## Ta2NbRu (No. 123)
r²SCAN results
reflectivity (450 nm): 63 %
reflectivity (550 nm): 65 %
reflectivity (633 nm): 64 %
reflectivity (650 nm): 63 %